DFT results

At the r2SCAN+rVV10 level, monoclinic Sc₄SbTe₄ (space group C2/m, monoclinic) shows an ω_p of 2.72 eV, an RMS Fermi velocity of 5.13 ×10⁵ m/s, a product of electrical resistivity ρ and carrier mean free path λ of 34.7 ×10⁻¹⁶ Ω m², a minimum plasma energy ħω_p of 2.35 eV, a maximum plasma frequency of 3.01 eV and a product of resistivity and electron mean free path along the most favourable axis of 28.5 ×10⁻¹⁶ Ω m². According to r²SCAN, tetragonal MgPtCuZn (space group I4̄m2, tetragonal) has an ω_p of 7.33 eV, an RMS Fermi velocity of 9.65 ×10⁵ m/s, a product of electrical resistivity ρ and carrier mean free path λ of 9.54 ×10⁻¹⁶ Ω m², a minimum plasma energy ħω_p of 6.71 eV, a maximum plasma frequency of 8.45 eV and a product of resistivity and electron mean free path along the most favourable axis of 7.90 ×10⁻¹⁶ Ω m². According to r²SCAN, Fe2Ni7 (space group P-31m) has an ω_p of 5.95 eV, an RMS Fermi velocity of 4.37 ×10⁵ m/s, a product of electrical resistivity ρ and carrier mean free path λ of 8.92 ×10⁻¹⁶ Ω m², a minimum plasma energy ħω_p of 5.73 eV, a maximum plasma frequency of 6.06 eV and a product of resistivity and electron mean free path along the most favourable axis of 8.35 ×10⁻¹⁶ Ω m². At the r²SCAN level, tetragonal Cu₄Zn₃Ga (space group P4/mmm, tetragonal) shows an ω_p of 8.85 eV, an RMS Fermi velocity of 13.4 ×10⁵ m/s, a product of electrical resistivity ρ and carrier mean free path λ of 8.53 ×10⁻¹⁶ Ω m², a minimum plasma energy ħω_p of 8.55 eV, a maximum plasma frequency of 9.00 eV and a product of resistivity and electron mean free path along the most favourable axis of 8.20 ×10⁻¹⁶ Ω m². According to r²SCAN, cubic Laves phase ScAl₂ has an ω_p of 4.16 eV, an RMS Fermi velocity of 4.58 ×10⁵ m/s and a product of electrical resistivity ρ and carrier mean free path λ of 13.7 ×10⁻¹⁶ Ω m². According to r²SCAN, rhombohedral CaLa₂Cu₉ (space group R3̄m, rhombohedral) has an ω_p of 3.00 eV, an RMS Fermi velocity of 3.78 ×10⁵ m/s, a product of electrical resistivity ρ and carrier mean free path λ of 23.0 ×10⁻¹⁶ Ω m², a minimum plasma energy ħω_p of 2.47 eV, a maximum plasma frequency of 3.23 eV and a product of resistivity and electron mean free path along the most favourable axis of 19.9 ×10⁻¹⁶ Ω m². At the r²SCAN level, orthorhombic Mn₄GaC₂ (space group Cmcm, orthorhombic) shows an ω_p of 3.05 eV, an RMS Fermi velocity of 3.22 ×10⁵ m/s, a product of electrical resistivity ρ and carrier mean free path λ of 18.4 ×10⁻¹⁶ Ω m², a minimum plasma energy ħω_p of 2.70 eV, a maximum plasma frequency of 3.46 eV and a product of resistivity and electron mean free path along the most favourable axis of 14.7 ×10⁻¹⁶ Ω m². According to r²SCAN, LaCo2GaN (space group Cmcm) has an ω_p of 1.78 eV, an RMS Fermi velocity of 2.18 ×10⁵ m/s, a product of electrical resistivity ρ and carrier mean free path λ of 36.1 ×10⁻¹⁶ Ω m², a minimum plasma energy ħω_p of 1.38 eV, a maximum plasma frequency of 2.02 eV and a product of resistivity and electron mean free path along the most favourable axis of 27.0 ×10⁻¹⁶ Ω m². At the r²SCAN level, Co3Ni (space group Cmmm) shows an ω_p of 7.18 eV, an RMS Fermi velocity of 5.05 ×10⁵ m/s, a product of electrical resistivity ρ and carrier mean free path λ of 6.66 ×10⁻¹⁶ Ω m², a minimum plasma energy ħω_p of 6.95 eV, a maximum plasma frequency of 7.54 eV and a product of resistivity and electron mean free path along the most favourable axis of 5.53 ×10⁻¹⁶ Ω m². At the r²SCAN level, hexagonal YFe₆Sn₆ (space group P6/mmm, hexagonal) shows an ω_p of 2.40 eV, an RMS Fermi velocity of 2.98 ×10⁵ m/s, a product of electrical resistivity ρ and carrier mean free path λ of 27.3 ×10⁻¹⁶ Ω m², a minimum plasma energy ħω_p of 2.25 eV, a maximum plasma frequency of 2.67 eV and a product of resistivity and electron mean free path along the most favourable axis of 25.9 ×10⁻¹⁶ Ω m². At the r²SCAN level, monoclinic V₂Pd₃Pt₄ (space group C2/m, monoclinic) shows an ω_p of 2.68 eV, an RMS Fermi velocity of 2.18 ×10⁵ m/s, a product of electrical resistivity ρ and carrier mean free path λ of 16.6 ×10⁻¹⁶ Ω m², a minimum plasma energy ħω_p of 2.25 eV, a maximum plasma frequency of 3.33 eV and a product of resistivity and electron mean free path along the most favourable axis of 11.1 ×10⁻¹⁶ Ω m². According to r²SCAN, hexagonal TiTaGeC (space group P6̄m2, hexagonal) has an ω_p of 5.03 eV, an RMS Fermi velocity of 4.92 ×10⁵ m/s, a product of electrical resistivity ρ and carrier mean free path λ of 11.1 ×10⁻¹⁶ Ω m², a minimum plasma energy ħω_p of 3.62 eV, a maximum plasma frequency of 5.60 eV and a product of resistivity and electron mean free path along the most favourable axis of 9.13 ×10⁻¹⁶ Ω m². According to r²SCAN, cubic Mg₆Si₂N (space group Fm3̄m, cubic) has an ω_p of 3.37 eV, an RMS Fermi velocity of 4.41 ×10⁵ m/s and a product of electrical resistivity ρ and carrier mean free path λ of 20.8 ×10⁻¹⁶ Ω m². According to r2SCAN+U, monoclinic BaNbV₂O₈ (space group C2/m, monoclinic) has an ω_p of 1.11 eV, an RMS Fermi velocity of 2.30 ×10⁵ m/s, a product of electrical resistivity ρ and carrier mean free path λ of 96.4 ×10⁻¹⁶ Ω m², a minimum plasma energy ħω_p of 0.20 eV, a maximum plasma frequency of 1.54 eV and a product of resistivity and electron mean free path along the most favourable axis of 51.5 ×10⁻¹⁶ Ω m². At the r²SCAN level, orthorhombic Mg₅Pd₂Sn₄ (space group Pbam, orthorhombic) shows an ω_p of 5.43 eV, an RMS Fermi velocity of 8.71 ×10⁵ m/s, a product of electrical resistivity ρ and carrier mean free path λ of 15.8 ×10⁻¹⁶ Ω m², a minimum plasma energy ħω_p of 3.76 eV, a maximum plasma frequency of 7.42 eV and a product of resistivity and electron mean free path along the most favourable axis of 9.39 ×10⁻¹⁶ Ω m². At the r²SCAN level, tetragonal Mg₅Cu₄Zn (space group P4/mmm, tetragonal) shows an ω_p of 7.58 eV, an RMS Fermi velocity of 11.2 ×10⁵ m/s, a product of electrical resistivity ρ and carrier mean free path λ of 9.97 ×10⁻¹⁶ Ω m², a minimum plasma energy ħω_p of 7.31 eV, a maximum plasma frequency of 7.71 eV and a product of resistivity and electron mean free path along the most favourable axis of 9.54 ×10⁻¹⁶ Ω m². At the r²SCAN level, Au5Zn6 (space group Immm) shows an ω_p of 7.12 eV, an RMS Fermi velocity of 11.1 ×10⁵ m/s, a product of electrical resistivity ρ and carrier mean free path λ of 11.1 ×10⁻¹⁶ Ω m², a minimum plasma energy ħω_p of 6.82 eV, a maximum plasma frequency of 7.29 eV and a product of resistivity and electron mean free path along the most favourable axis of 10.6 ×10⁻¹⁶ Ω m². According to r²SCAN, monoclinic Y₂CuAuSn₂ (space group Pm, monoclinic) has an ω_p of 1.01 eV, an RMS Fermi velocity of 3.00 ×10⁵ m/s, a product of electrical resistivity ρ and carrier mean free path λ of 155 ×10⁻¹⁶ Ω m², a minimum plasma energy ħω_p of 0.91 eV, a maximum plasma frequency of 1.11 eV and a product of resistivity and electron mean free path along the most favourable axis of 133 ×10⁻¹⁶ Ω m². According to r²SCAN, orthorhombic Sr₃In₄Pb (space group Cmcm, orthorhombic) has an ω_p of 1.79 eV, an RMS Fermi velocity of 4.75 ×10⁵ m/s, a product of electrical resistivity ρ and carrier mean free path λ of 79.8 ×10⁻¹⁶ Ω m², a minimum plasma energy ħω_p of 1.32 eV, a maximum plasma frequency of 2.31 eV and a product of resistivity and electron mean free path along the most favourable axis of 53.2 ×10⁻¹⁶ Ω m². According to r2SCAN+U, orthorhombic CaFeO₃ (space group Pnma, orthorhombic) has an ω_p of 2.79 eV, an RMS Fermi velocity of 5.26 ×10⁵ m/s, a product of electrical resistivity ρ and carrier mean free path λ of 35.7 ×10⁻¹⁶ Ω m², a minimum plasma energy ħω_p of 2.76 eV, a maximum plasma frequency of 2.83 eV and a product of resistivity and electron mean free path along the most favourable axis of 34.6 ×10⁻¹⁶ Ω m². According to r²SCAN, tetragonal Mg₅AuIn₄ (space group P4/mmm, tetragonal) has an ω_p of 8.53 eV, an RMS Fermi velocity of 12.8 ×10⁵ m/s, a product of electrical resistivity ρ and carrier mean free path λ of 9.17 ×10⁻¹⁶ Ω m², a minimum plasma energy ħω_p of 7.33 eV, a maximum plasma frequency of 9.07 eV and a product of resistivity and electron mean free path along the most favourable axis of 8.29 ×10⁻¹⁶ Ω m². According to r²SCAN, tetragonal La₂O (space group P4/mmm, tetragonal) has an ω_p of 5.21 eV, an RMS Fermi velocity of 4.86 ×10⁵ m/s, a product of electrical resistivity ρ and carrier mean free path λ of 9.62 ×10⁻¹⁶ Ω m², a minimum plasma energy ħω_p of 5.13 eV, a maximum plasma frequency of 5.37 eV and a product of resistivity and electron mean free path along the most favourable axis of 9.57 ×10⁻¹⁶ Ω m². According to r²SCAN, Rh2Bi3 (space group P63/mmc) has an ω_p of 4.46 eV, an RMS Fermi velocity of 5.62 ×10⁵ m/s, a product of electrical resistivity ρ and carrier mean free path λ of 14.7 ×10⁻¹⁶ Ω m², a minimum plasma energy ħω_p of 4.11 eV, a maximum plasma frequency of 4.63 eV and a product of resistivity and electron mean free path along the most favourable axis of 13.7 ×10⁻¹⁶ Ω m². According to r²SCAN, hexagonal YMg₃Ag₂ (space group P6₃/mmc, hexagonal) has an ω_p of 4.43 eV, an RMS Fermi velocity of 4.97 ×10⁵ m/s, a product of electrical resistivity ρ and carrier mean free path λ of 13.7 ×10⁻¹⁶ Ω m², a minimum plasma energy ħω_p of 4.29 eV, a maximum plasma frequency of 4.50 eV and a product of resistivity and electron mean free path along the most favourable axis of 13.3 ×10⁻¹⁶ Ω m². At the r²SCAN level, Sr3Ca3Au4 (space group Amm2) shows an ω_p of 2.89 eV, an RMS Fermi velocity of 3.73 ×10⁵ m/s, a product of electrical resistivity ρ and carrier mean free path λ of 23.4 ×10⁻¹⁶ Ω m², a minimum plasma energy ħω_p of 2.69 eV, a maximum plasma frequency of 3.11 eV and a product of resistivity and electron mean free path along the most favourable axis of 21.0 ×10⁻¹⁶ Ω m². At the r²SCAN level, tetragonal Y₄NiAl₃ (space group P4/mmm, tetragonal) shows an ω_p of 2.58 eV, an RMS Fermi velocity of 4.05 ×10⁵ m/s, a product of electrical resistivity ρ and carrier mean free path λ of 33.1 ×10⁻¹⁶ Ω m², a minimum plasma energy ħω_p of 2.11 eV, a maximum plasma frequency of 2.78 eV and a product of resistivity and electron mean free path along the most favourable axis of 29.0 ×10⁻¹⁶ Ω m². At the r²SCAN level, tetragonal Sc₃ZrO (space group P4/mmm, tetragonal) shows an ω_p of 2.34 eV, an RMS Fermi velocity of 1.95 ×10⁵ m/s, a product of electrical resistivity ρ and carrier mean free path λ of 18.9 ×10⁻¹⁶ Ω m², a minimum plasma energy ħω_p of 2.22 eV, a maximum plasma frequency of 2.56 eV and a product of resistivity and electron mean free path along the most favourable axis of 16.7 ×10⁻¹⁶ Ω m². According to r²SCAN, tetragonal SrNiRhGa₂ (space group I4̄m2, tetragonal) has an ω_p of 4.17 eV, an RMS Fermi velocity of 6.41 ×10⁵ m/s, a product of electrical resistivity ρ and carrier mean free path λ of 19.1 ×10⁻¹⁶ Ω m², a minimum plasma energy ħω_p of 3.62 eV, a maximum plasma frequency of 5.10 eV and a product of resistivity and electron mean free path along the most favourable axis of 13.6 ×10⁻¹⁶ Ω m². According to r²SCAN, orthorhombic CaPd₅Ga₇ (space group Imm2, orthorhombic) has an ω_p of 3.67 eV, an RMS Fermi velocity of 4.70 ×10⁵ m/s, a product of electrical resistivity ρ and carrier mean free path λ of 19.1 ×10⁻¹⁶ Ω m², a minimum plasma energy ħω_p of 3.02 eV, a maximum plasma frequency of 4.57 eV and a product of resistivity and electron mean free path along the most favourable axis of 13.9 ×10⁻¹⁶ Ω m². At the r²SCAN level, orthorhombic MnPd₈Zn₂ (space group Immm, orthorhombic) shows an ω_p of 3.33 eV, an RMS Fermi velocity of 3.50 ×10⁵ m/s, a product of electrical resistivity ρ and carrier mean free path λ of 18.7 ×10⁻¹⁶ Ω m², a minimum plasma energy ħω_p of 2.92 eV, a maximum plasma frequency of 3.72 eV and a product of resistivity and electron mean free path along the most favourable axis of 15.3 ×10⁻¹⁶ Ω m². According to r²SCAN, orthorhombic MgTiNb (space group Cmme, orthorhombic) has an ω_p of 3.12 eV, an RMS Fermi velocity of 2.86 ×10⁵ m/s, a product of electrical resistivity ρ and carrier mean free path λ of 15.7 ×10⁻¹⁶ Ω m², a minimum plasma energy ħω_p of 1.96 eV, a maximum plasma frequency of 3.60 eV and a product of resistivity and electron mean free path along the most favourable axis of 12.1 ×10⁻¹⁶ Ω m². At the r²SCAN level, tetragonal YIrPO (space group P4/nmm, tetragonal) shows an ω_p of 3.66 eV, an RMS Fermi velocity of 6.05 ×10⁵ m/s, a product of electrical resistivity ρ and carrier mean free path λ of 22.5 ×10⁻¹⁶ Ω m², a minimum plasma energy ħω_p of 0.65 eV, a maximum plasma frequency of 4.46 eV and a product of resistivity and electron mean free path along the most favourable axis of 15.2 ×10⁻¹⁶ Ω m².